Simulation summary

[r²SCAN] FePt4Ag [P4/mmm]: small-sphere absorption in water over the 400–700 nm range = 14 μm²/μm³, small-sphere absorption in water over the 700–1350 nm range = 3.1 μm²/μm³
[r²SCAN] Sc4Ni2RuIn [R-3m]: small-sphere absorption in water over the 400–700 nm range = 15 μm²/μm³, small-sphere absorption in water over the 700–1350 nm range = 9.5 μm²/μm³
[r²SCAN] Mn3Ni4Ga [I4/mmm]: small-sphere absorption in water over the 400–700 nm range = 18 μm²/μm³, small-sphere absorption in water over the 700–1350 nm range = 7.5 μm²/μm³
[r2SCAN+rVV10] NiV2Se6 [C2/m]: small-sphere absorption in water over the 400–700 nm range = 11 μm²/μm³, small-sphere absorption in water over the 700–1350 nm range = 3.8 μm²/μm³